{"formula": "SmScO3", "sg": "Pnma", "case": "at 300 K", "xc": "DFT (r2SCAN)", "wavenumber below which modes carry 50% of the heat in a polycrystal with 100 nm grains [cm^-1]": 70, "wavenumber below which modes carry 90% of the heat in a polycrystal with 100 nm grains [cm^-1]": 302}
{"formula": "BaSrTa₂O₇", "sg": "No. 71", "case": "300 K", "xc": "DFT (r2SCAN)", "wavenumber below which modes carry 50% of the heat in a polycrystal with 100 nm grains [cm^-1]": 104, "wavenumber below which modes carry 90% of the heat in a polycrystal with 100 nm grains [cm^-1]": 326}